DFT results

Within r2SCAN, orthorhombic ScSBr in Cmcm is found to have a unit cell volume of 349.8 Å³ and a number of atoms in the cell of 12.
trigonal ZrTa2B3 in P-3m1 was studied in MACE-MPA-0 (machine-learned potential), where its unit cell volume (Z = 1) equals 77.39 Å³.
Within SevenNet-0 (machine-learned potential), BaPdLiGa in R3m is found to have a unit cell volume (hexagonal axes) of 294.4 Å³, a number of atoms in the cell of 12 and a volume per atom of 24.53 Å³.
tetragonal Pb2MoWO8 in I-4 was studied in PET-OMAD-S (machine-learned potential), where its unit cell volume equals 354.9 Å³ and its number of formula units Z equals 2.
Within PBE, orthorhombic Mn2Fe7Pt3Si8 in Pmmm is found to have a unit cell volume (Z = 1) of 236.6 Å³.
Within r2SCAN, tetragonal MgS in P4/m is found to have a unit cell volume of 1424 Å³, a number of formula units Z of 39 and a volume per atom of 18.25 Å³.
monoclinic Ba2Bi2O2S3 in C2/m was studied in CHGNet 0.3.0 (machine-learned potential), where its unit cell volume (Z = 2) equals 458.5 Å³.
Within TM, tetragonal CaScS2 in P4/mmm is found to have a unit cell volume of 79.24 Å³, a number of atoms in the cell of 4 and a volume per atom of 19.81 Å³.